Calculated properties

| formula | case | functional | E_ZPL (electron capture, initial charge +1) [eV] | lattice reorganization energy λ (e⁻ capture, initial q = +1) [eV] | peak photon energy emitted if electron capture by the +1 charge state is radiative [eV] | full width at half maximum of the emission band at room temperature for electron capture at charge +1 [eV] |
|---|---|---|---|---|---|---|
| SiS2-type BeCl2 | Mg_Be | r2SCAN+rVV10 with HSE06 band edges | 6.67 | 1.77 | 4.90 | 0.77 |